Computed values

At the G₀W₀@r2SCAN level, InSiS3 (space group R-3) shows a smallest direct quasiparticle gap from G0W0 on top of r2SCAN of 3.44 eV and a lowest direct bandgap relative to the fundamental bandgap (one-shot GW from r2SCAN) of 0.53 eV. At the G₀W₀@r2SCAN level, Ag3Ge5P6 (space group I-43m, cubic) (start: r²SCAN) shows a smallest direct quasiparticle gap from G0W0 on top of r2SCAN of 0.92 eV and a lowest direct bandgap relative to the fundamental bandgap (one-shot GW from r2SCAN) of 0.03 eV. Experimentally, it has a band gap of 0.76 eV (single crystal, p-type). According to G₀W₀@r2SCAN, Si2ON2 (space group Cmc21) (start: r²SCAN) has a smallest direct quasiparticle gap from G0W0 on top of r2SCAN of 7.63 eV and a lowest direct bandgap relative to the fundamental bandgap (one-shot GW from r2SCAN) of 0.00 eV. At the G₀W₀@r2SCAN level, tungsten(IV) selenide (space group P63/mmc, hexagonal) (start: r²SCAN) shows a smallest direct quasiparticle gap from G0W0 on top of r2SCAN of 2.08 eV and a lowest direct bandgap relative to the fundamental bandgap (one-shot GW from r2SCAN) of 0.89 eV. Experimentally, it has a smallest direct gap of 1.73 eV (2H).